Task: estimate the r2SCAN+rVV10 with HSE06 band edges result for the β-NaFeO2-structured magnesium silicon nitride (100)/palladium(001) interface.
Answer: electron barrier 3.62 eV

Task: estimate the PBEsol result for BaAuInGe2 in I-4m2.
Answer: lowest optical phonon at the zone centre (negative if imaginary) -36.31 cm⁻¹

Task: estimate the r2SCAN result for Hf3InN4 in Pm-3m.
Answer: volume 12 Å³ per atom

Q: What does r2SCAN+U give for MgNiO2 in #166 (at T = 600 K)?
A: The median free path (heat carriers) is 14 nm, the median speed (heat carriers) is 4.4 km/s and the median lifetime (heat carriers) is 2.9 ps.